Calculated properties

MgHfPtCu (F-43m) was studied in r2SCAN, where its DOS at EF equals 0.52 per eV per atom.
Li3Pt2As (I41/amd) was studied in r2SCAN, where its DOS at EF equals 0.24 per eV per atom.
Within r2SCAN, orthorhombic ScUSe3 (Cmcm) is found to have a DOS at EF of 0.10 per eV per atom.
MgNi6Sn6 (P6/mmm) was studied in r2SCAN, where its DOS at EF equals 0.50 per eV per atom.